DFT results

| crystal | space group | functional | result |
|---|---|---|---|
| tetragonal Sc₁₂Mg₃Zr | P4/mmm | r²SCAN | conventional cell volume 391.4 Å³; number of atoms in the cell 16 |
| Sc3SnC | Pm-3m | PBE | conventional cell volume (Z = 1) 93.25 Å³; volume per atom 18.65 Å³ |
| tetragonal Cs₂WCl₄I₂ | I4/mmm | r²SCAN | conventional cell volume (18 atoms) 630.1 Å³ |
| tetragonal ZrAuGa₂ | P4/mmm | OFR2 | conventional cell volume 68.45 Å³; number of atoms in the cell 4 |
| trigonal BiPoBr | P3̄m1 | r2SCAN+rVV10 | conventional cell volume (Z = 2) 217.6 Å³; volume per atom 36.26 Å³ |
| trigonal Sn₇Si₅ | P3m1 | PBEsol | conventional cell volume 334.5 Å³; number of formula units Z 1; volume per atom 27.87 Å³ |
| rhombohedral MgSiO₃ | R3c | PET-OMat-S (machine-learned potential) | conventional cell volume (hexagonal axes) 259.0 Å³; number of formula units Z 6 |
| tetragonal Ca₂Rh₃IrGe₄ | P4̄m2 | r²SCAN | conventional cell volume (10 atoms) 178.9 Å³ |
| tetragonal K₂TaNbO₆ | P4mm | SevenNet-l3i5+D3(BJ) (machine-learned potential) | conventional cell volume 130.8 Å³; number of formula units Z 1 |
| Pa3Ni4Si4 | Immm | r²SCAN | conventional cell volume 358.8 Å³; number of formula units Z 2 |
| tetragonal Fr₂ZnF₄ | I4/mmm | SCAN+rVV10 | conventional cell volume 269.1 Å³; number of atoms in the cell 14 |
| rhombohedral Mo₂Si₃C₅ | R3m | HISS | conventional cell volume (hexagonal axes) 333.2 Å³; number of formula units Z 3; volume per atom 11.11 Å³ |
| orthorhombic CdSeO₄ | Pmn2₁ | PBEsol | conventional cell volume 163.3 Å³; number of atoms in the cell 12 |
| LaAuTe2 | Pnnm | HSE06 | conventional cell volume (Z = 2) 280.7 Å³ |
| hexagonal In₄SnC₂Se | P6̄m2 | PET-OMat-S (machine-learned potential) | conventional cell volume (8 atoms) 158.0 Å³; volume per atom 19.75 Å³ |
| rhombohedral Ag₂ClBr | R3̄m | PBE | conventional cell volume (hexagonal axes) 281.3 Å³; number of formula units Z 3 |
| rhombohedral ordered Ga₀.₅Al₀.₅As₀.₂₅Sb₀.₇₅ | R3m | PET-OMat-S (machine-learned potential) | conventional cell volume (hexagonal axes, 24 atoms) 686.6 Å³ |
| rhombohedral SiNbCN | R3m | PET-OMat-S (machine-learned potential) | conventional cell volume (hexagonal axes) 116.7 Å³; number of formula units Z 3 |
| orthorhombic HfBi | Pmmn | r2SCAN+rVV10 | conventional cell volume 107.4 Å³; number of atoms in the cell 4 |
| cubic Na₃SbS₄ | - | r²SCAN | conventional cell volume 367.8 Å³; number of atoms in the cell 16 |
| LiSbTe2 | R-3m | PBE+D3 | conventional cell volume (hexagonal axes, 12 atoms) 334.5 Å³ |
| monoclinic Hf₂CN | C2/m | N12 | conventional cell volume (16 atoms) 185.0 Å³ |
| zinc-blende GaN | F-43m | PBEsol | conventional cell volume 91.08 Å³; number of atoms in the cell 8 |
| cubic TiAuAl | F4̄3m | r²SCAN | conventional cell volume 223.5 Å³; number of formula units Z 4 |
| tetragonal RuPd₂NiGe₂ | P4̄m2 | PBEsol | conventional cell volume (6 atoms) 84.69 Å³; volume per atom 14.12 Å³ |
| tetragonal Sr₈Rh₃TiO₁₆ | I4̄2m | r²SCAN | conventional cell volume (Z = 2) 765.0 Å³; volume per atom 13.66 Å³ |
| ZrMnCoSn | F-43m | PET-OMat-S (machine-learned potential) | conventional cell volume (16 atoms) 246.7 Å³ |
| trigonal La₂YSe₃ | P3̄m1 | r2SCAN+rVV10 | conventional cell volume (6 atoms) 159.2 Å³ |
| Na2LiCa3Mg3Sb2AsTe3 | P31m | r²SCAN | conventional cell volume 422.2 Å³; number of atoms in the cell 15 |
| monoclinic Mg₅Zn₁₂Al₂ | C2/m | r²SCAN | conventional cell volume (38 atoms) 635.7 Å³ |
| triclinic C₆H₄F₄Br₂P₂ | P1̄ | PET-MAD-S 1.6+D3(BJ) (machine-learned potential) | conventional cell volume (18 atoms) 285.3 Å³ |
| orthorhombic SiTeS | I2₁2₁2₁ | PBE | conventional cell volume 353.1 Å³; number of atoms in the cell 12 |